r2SCAN run on Hf2IrN2 (I4/mmm) finished: V_zz(Hf) = 4.43 ×10²¹ V/m², Hf quadrupolar asymmetry parameter η_Q = 0.00, magnitude of C_Q(Hf) = 361 MHz, highest Hf NQR frequency = 77.4 MHz, V_zz(N) = 3.63 ×10²¹ V/m², N quadrupolar asymmetry parameter η_Q = 0.00